Formula; Space group; Functional; Result
NaHg2I5; P1; r2SCAN+rVV10; "average Bader charge of Na 0.87 e; average Bader charge of Hg 0.44 e; average Bader charge of I -0.35 e"
orthorhombic francium copper thorium sulfide FrCuThS₃; Cmcm; r2SCAN+rVV10; "average Bader charge of Fr 0.83 e; average Bader charge of Cu 0.43 e; average Bader charge of Th 2.32 e; average Bader charge of S -1.19 e"
cubic lanthanum magnesium nitride La₆Mg₂N; Fm3̄m; r²SCAN; "average Bader charge of La 0.59 e; average Bader charge of Mg -0.75 e; average Bader charge of N -1.85 e"
hexagonal Tl₂TiGe₃O₉; P6₃/m; r²SCAN; "average Bader charge of Tl 0.83 e; average Bader charge of Ti 2.44 e; average Bader charge of Ge 2.48 e; average Bader charge of O -1.28 e"